Simulation summary

* RePt in Pmma: GGA-PBE total magnetic moment 0.00 μB/formula unit
* cesium silver indium bromide Cs2AgInBr6 in I-42m: HSEsol total moment μ_tot 0.00 μB per formula unit
* Cr2OSBr2 in Pmmn: DFT-LDA (remark: another spin order may be lower) net moment 6.0 μB/formula unit
* barium platinum sulfide BaPtS in P63/mmc: r²SCAN magnetic moment per formula unit 0.00 μB
* titanium nitride Ti8N in P-3m1: GGA-PBE magnetic moment per formula unit 0.00 μB
* Cs2CuSbCl6 in Fm-3m: HSEsol magnetic moment per formula unit 0.00 μB
* Ta-Fe compound Ta3Fe in P4/mmm: r²SCAN total magnetic moment 0.00 μB per formula unit
* ScMnAsO in P4/nmm: r2SCAN+rVV10 (remark: other calculations of this phase find no net moment) total spin moment 3.39 μB per formula unit
* Ta2Os in I4/mmm: r²SCAN total magnetic moment per formula unit 0.00 μB
* Mn-Zn compound MnZn12 in Im-3: AM05 (remark: another spin order may be lower) total moment μ_tot 2.17 μB per formula unit
* SiRu2O6 in P-31m: r²SCAN (remark: another spin order may be lower) total magnetic moment per formula unit 2.01 μB
* Th-Ag-Bi compound ThAg2Bi2 in P-3m1: r²SCAN magnetic moment per formula unit 0.00 μB